First-principles data

According to r2SCAN, CsTlCu₂Br₃Cl (P1, triclinic) has a unit cell volume of 272.9 Å³ and a number of formula units Z of 1. According to r²SCAN+rVV10, Cs₂Cd₂Po₂S (C2/m, monoclinic) has a unit cell volume (Z = 2) of 537.5 Å³. At the r2SCAN level, ZrCoPb (P-62m, hexagonal) shows a unit cell volume of 166.2 Å³ and a number of formula units Z of 3. At the PBE level, RbGd2CuS4 (Cmcm) shows a unit cell volume of 777.0 Å³, a number of atoms in the cell of 32 and a volume per atom of 24.28 Å³. At the SG4 level, AlGaSSe₂ (Imm2, orthorhombic) shows a unit cell volume (20 atoms) of 538.3 Å³. According to r2SCAN, HfTiC₂ (R-3m, rhombohedral) has a unit cell volume (hexagonal axes) of 136.0 Å³ and a number of formula units Z of 3. At the N12 level, YSi₃ (Cmcm, orthorhombic) shows a unit cell volume of 278.4 Å³ and a number of formula units Z of 4. According to PBEsol, monoclinic wolframite-type CuWO₄ (remark: not the ground state) has a unit cell volume (12 atoms) of 128.3 Å³. At the PBEsol level, Sn2GeSi (Fmm2) shows a unit cell volume of 467.7 Å³, a number of formula units Z of 4 and a volume per atom of 29.23 Å³. At the PBE0 level, ordered Rb₀.₅Cs₀.₅HgAs (P-3m1, trigonal) shows a unit cell volume of 205.0 Å³ and a number of atoms in the cell of 6. At the LDA level, Al₂SeS (P-6m2, hexagonal) shows a unit cell volume of 179.3 Å³ and a number of formula units Z of 2. According to PET-OMAD-S (machine-learned potential), B₂AlAs₃ (I-4m2, tetragonal) has a unit cell volume of 197.0 Å³ and a number of formula units Z of 2. At the r2SCAN level, AgC2N3 (Pnma) shows a unit cell volume of 352.8 Å³, a number of atoms in the cell of 24 and a volume per atom of 14.70 Å³. According to r²SCAN+D3(BJ), ordered W₀.₅Mo₀.₅S₀.₅Se₁.₅ (P2/m, monoclinic) has a unit cell volume (12 atoms) of 238.3 Å³. At the r2SCAN level, Au₇Ga₅ (P-1, triclinic) shows a unit cell volume of 212.0 Å³, a number of atoms in the cell of 12 and a volume per atom of 17.67 Å³. According to r2SCAN, SrGa₂ (Imma, orthorhombic) has a unit cell volume (Z = 4) of 281.0 Å³ and a volume per atom of 23.42 Å³.